Calculated properties

DFT (r2SCAN) predicts that orthorhombic SrGa2S4 (strontium thiogallate) (Fddd, orthorhombic) (at 300 kelvin) has a frequency below which heat is carried in 100 nm grains (50%) of 47 cm-1 and a frequency below which heat is carried in 100 nm grains (90%) of 111 cm-1.
DFT (r2SCAN) gives Mg2OSe (Pmmn) (at 300 K) a frequency below which heat is carried in 100 nm grains (50%) of 121 cm-1 and a frequency below which heat is carried in 100 nm grains (90%) of 382 cm-1.
r²SCAN+U gives Cr3BO6 (Pnma) (at 600 K) a frequency below which heat is carried in 100 nm grains (50%) of 127 cm-1 and a frequency below which heat is carried in 100 nm grains (90%) of 245 cm-1.
r²SCAN+rVV10 predicts that monoclinic Ba3Si2As4 (C2/c, monoclinic) (at 600 kelvin) has a frequency below which heat is carried in 100 nm grains (50%) of 42 cm-1 and a frequency below which heat is carried in 100 nm grains (90%) of 102 cm-1.
DFT (r2SCAN) gives monoclinic Na3Sr2TaO6 (C2/m, monoclinic) (at 600 kelvin) a frequency below which heat is carried in 100 nm grains (50%) of 57 cm-1 and a frequency below which heat is carried in 100 nm grains (90%) of 196 cm-1.
DFT (r2SCAN) predicts that NaBaP3O9 (P212121) (at 300 K) has a frequency below which heat is carried in 100 nm grains (50%) of 39 cm-1.
r²SCAN+U predicts that škáchaite (CaCo(CO3)2) (at 600 kelvin) has a frequency below which heat is carried in 100 nm grains (50%) of 92 cm-1 and a frequency below which heat is carried in 100 nm grains (90%) of 228 cm-1.
r²SCAN+rVV10 predicts that rhombohedral AlGeSe (R-3m, rhombohedral) (at 600 kelvin) has a frequency below which heat is carried in 100 nm grains (50%) of 77 cm-1 and a frequency below which heat is carried in 100 nm grains (90%) of 138 cm-1.
DFT (r2SCAN) gives monoclinic CuPtF6 (Cc, monoclinic) (at 300 kelvin) a frequency below which heat is carried in 100 nm grains (50%) of 61 cm-1 and a frequency below which heat is carried in 100 nm grains (90%) of 173 cm-1.
r²SCAN+rVV10 predicts that tetragonal ZnBr2 (zinc bromide) (I41/acd, tetragonal) (at 300 kelvin) has a frequency below which heat is carried in 100 nm grains (50%) of 23 cm-1 and a frequency below which heat is carried in 100 nm grains (90%) of 56 cm-1.
r²SCAN+rVV10 predicts that rhombohedral ScCl3 (scandium chloride) (R-3, rhombohedral) (at 300 kelvin) has a frequency below which heat is carried in 100 nm grains (50%) of 54 cm-1 and a frequency below which heat is carried in 100 nm grains (90%) of 141 cm-1.
DFT (r2SCAN) predicts that ScAl2CON (R-3m) (at 600 K) has a frequency below which heat is carried in 100 nm grains (50%) of 196 cm-1 and a frequency below which heat is carried in 100 nm grains (90%) of 417 cm-1.